Simulation summary

- tetragonal Cu2In3Al (P4/mmm): r2SCAN RMS Fermi velocity vF,rms 12.23 10⁵ m/s, plasma frequency for light polarized along a 8.10 eV, Drude plasma frequency for E ∥ b 8.10 eV, plasma energy along the c direction 7.54 eV